Computed values

Co4Pd3 (space group No. 139) | PBEsol | total spin moment 7.88 μB per formula unit
W2O2Se5 (space group No. 15) | r2SCAN+rVV10 | magnetic moment 0.00 μB/formula unit
Hf4CoGa3 (space group No. 25) | r2SCAN | total magnetic moment 0.00 μB per formula unit
MnFePt6 (space group No. 123) | PBEsol | magnetic moment per formula unit 8.75 μB
Co2NBr (space group No. 156) | PBE (remark: doubtful; another spin order may be lower) | total magnetic moment per formula unit 0.97 μB
Fe3Ga (space group Immm) | PBEsol+SOC | total magnetic moment per formula unit 6.65 μB
LiMnO2 (space group P2/c) | HLE16 | net magnetisation per formula unit 0.00 μ_B
Co2P2O7 (space group C2/m) | optB88-vdW+U+SOC (remark: other calculations of this phase find no net moment) | net moment per formula unit 5.98 μB
ilmenite-type CdGeO3 | HSE06 | magnetic moment per formula unit 0.00 μB
Heusler Ni2MnSn | OFR2 | magnetic moment 4.17 μB per formula unit
AlB2-type MnB2 (space group P6/mmm) | optPBE-vdW | magnetic moment 0.00 μB per formula unit
Co5Ni7 (space group No. 65) | r2SCAN | net moment per formula unit 14.23 μB